Formula  Space group  Method  Sommerfeld parameter γ [mJ/(mol K²)]
CoCr<sub>3</sub>  Cmcm, #63  PBEsol+DMFT  46.40